monoclinic magnesium manganese oxide (Mg2Mn3O8) (space group C2/m, no. 12), at 300 K by r2SCAN+U → median speed (heat carriers along the best direction) 4.1 km/s, median lifetime (heat carriers along the best direction) 9.7 ps
1T-HfTe2 (space group P-3m1, no. 164), at 300 K by r2SCAN+rVV10 → median speed (heat carriers along the worst direction) 0.98 km/s, median lifetime (heat carriers along the worst direction) 87 ps
Ni5O8 (space group R-3m), at 600 K by r2SCAN+U → median speed (heat carriers along the worst direction) 2.5 km/s, median lifetime (heat carriers along the worst direction) 15 ps
hexagonal aluminum selenide (AlSe) (space group P63mc, no. 186), at 300 K by r2SCAN+rVV10 → median speed (heat carriers along the worst direction) 1.4 km/s, median lifetime (heat carriers along the worst direction) 66 ps